Calculated properties

Within r2SCAN+rVV10, rhombohedral CaSnF$_{6}$ (01$\bar{1}$2)/4H silicon carbide (10$\bar{1}$0) is found to have an interface separation energy of 2.19 J m-2, a shortest nearest-neighbor distance across the interface of 1.63 Å and an interface dipole of 0.658 eV.
Within r2SCAN, a (11$\bar{2}$0)-oriented film of intermetallic PdAuCuSn$_{2}$ (about 9 Å thick (on the ordered crystal's own axes)) is found to have a calculated VBM–CBM gap of 0.00 eV.
AsBiLa$_{4}$Sb$_{2}$ in P2/m was studied in r2SCAN, where its avg. NN distance at the Bi site (6 neighbors) equals 3.268 Å.
GeK$_{2}$S$_{4}$Zn in I$\bar{4}$ was studied in r2SCAN+rVV10, where its ΔE(VB1–VB2) equals 0.58 eV.
amorphous Al39Ta35Si26 oxide was studied in a learned potential, where its ρ equals 4.302 g/cm^3, its number of atoms per unit volume equals 68.413 atoms/nm³ and its average cation CN equals 4.534.
Within HSE06, K$_{2}$S$_{3}$Sb$_{2}$Te in P1 is found to have a calculated VBM–CBM gap of 1.67 eV.
Within r2SCAN+U+rVV10, potassium cobalt chloride (K$_{2}$CoCl$_{4}$) in P2$_{1}$/m is found to have a Weiss constant θ of -3.8 K.
intermetallic PtCu$_{3}$ in Pm$\bar{3}$m was studied in r2SCAN, where its optical dielectric constant (real part, 633 nm) equals -10 and its imaginary part of the dielectric constant at a wavelength of 633 nm equals 19.